Computed values

- CaIrGaSn [Cmc21, No. 36]: r²SCAN absorption of a small sphere in water (400 to 700 nm) 20 μm²/μm³, absorption of a small sphere in water (700 to 1350 nm) 5.9 μm²/μm³
- Tb2Al [Pnma, No. 62]: r²SCAN absorption of a small sphere in water (400 to 700 nm) 17 μm²/μm³, absorption of a small sphere in water (700 to 1350 nm) 5.3 μm²/μm³
- Pd2Pt3Zn [Fddd, No. 70]: r²SCAN absorption of a small sphere in water (400 to 700 nm) 15 μm²/μm³, absorption of a small sphere in water (700 to 1350 nm) 2.7 μm²/μm³
- LaCu2Al [R-3m, No. 166]: r²SCAN absorption of a small sphere in water (400 to 700 nm) 25 μm²/μm³, absorption of a small sphere in water (700 to 1350 nm) 4.8 μm²/μm³
- CaAgAs [P-62m]: r²SCAN absorption of a small sphere in water (400 to 700 nm) 6.7 μm²/μm³, absorption of a small sphere in water (700 to 1350 nm) 1.9 μm²/μm³
- Ba2AgIn3Al4 [P-4m2]: r²SCAN absorption of a small sphere in water (400 to 700 nm) 12 μm²/μm³, absorption of a small sphere in water (700 to 1350 nm) 5.7 μm²/μm³
- Ba2Mg3In5 [P-4m2, No. 115]: r²SCAN absorption of a small sphere in water (400 to 700 nm) 17 μm²/μm³, absorption of a small sphere in water (700 to 1350 nm) 5.7 μm²/μm³
- TmPdAl [Pnma, No. 62]: r²SCAN absorption of a small sphere in water (400 to 700 nm) 20 μm²/μm³, absorption of a small sphere in water (700 to 1350 nm) 4.5 μm²/μm³
- MgAl8 [I4/mmm, No. 139]: r²SCAN absorption of a small sphere in water (400 to 700 nm) 3.1 μm²/μm³, absorption of a small sphere in water (700 to 1350 nm) 1.1 μm²/μm³
- RhIr2Ga4 [I4/mmm, No. 139]: r²SCAN absorption of a small sphere in water (400 to 700 nm) 18 μm²/μm³, absorption of a small sphere in water (700 to 1350 nm) 7.1 μm²/μm³
- Ti2PdC [P63/mmc, No. 194]: r²SCAN absorption of a small sphere in water (400 to 700 nm) 12 μm²/μm³, absorption of a small sphere in water (700 to 1350 nm) 6.8 μm²/μm³
- Fe2RuZnN [P4/mmm]: r²SCAN absorption of a small sphere in water (400 to 700 nm) 15 μm²/μm³, absorption of a small sphere in water (700 to 1350 nm) 4.6 μm²/μm³